Computed values

- gold(I) chloride [I4₁/amd, #141], O atom occupying a Cl lattice site: HSE06 hybrid DFT (0/1-) level relative to the valence band maximum 0.95 eV, (0/1-) level's depth below the conduction band minimum 1.20 eV
- V₃TeI₄Cl₃ [Cm, #8]: r2SCAN+U+rVV10 Te-site μ_spin magnitude (incl. SOC) 0.27 Bohr magnetons, total spin moment (SOC included) 6.04 μB per formula unit
- SrLa2PbO6 [R-3]: SevenNet-l3i5 (machine-learned potential) bulk modulus K 72 GPa
- cadmium telluride/CdMgTe (Cd fraction 0.25) heterojunction grown on CdTe(001): HSE06+SOC CBM of Cd₀.₂₅Mg₀.₇₅Te relative to CdTe 0.685 eV, VBM of CdTe relative to Cd₀.₂₅Mg₀.₇₅Te 0.477 eV, calculated bandgap of CdTe 1.266 eV, calculated bandgap of Cd₀.₂₅Mg₀.₇₅Te 2.429 eV
- AlGaN (Al fraction 0.625)/aluminum nitride heterojunction grown on Al₀.₆₂₅Ga₀.₃₇₅N(101̄0): HSE06+SOC CBM of AlN relative to Al₀.₆₂₅Ga₀.₃₇₅N 0.536 eV, calculated bandgap of Al₀.₆₂₅Ga₀.₃₇₅N 4.62 eV, calculated bandgap of AlN 5.53 eV
- PbAgHo [P6₃mc, #186]: r2SCAN meta-GGA bulk modulus K 72 GPa
- PuCdPb₂O₆ [C2/m, #12]: r2SCAN meta-GGA energy above the convex hull 48 meV per atom, atomization energy per atom 4.54 eV atom⁻¹, density 9.28 g/cm3, SOC-corrected formation energy -1.831 eV atom⁻¹
- WCu3 [Pmm2]: r2SCAN+D3(BJ)-ATM density of states within about 0.2 eV of the Fermi energy 0.525 states/eV per atom, mean Fermi velocity ⟨vF⟩ 3.599 10⁵ m/s